First-principles data

Task: estimate the r2SCAN result for InAlO (P21/c).
Answer: cell volume (48 atoms) 814.1 Å³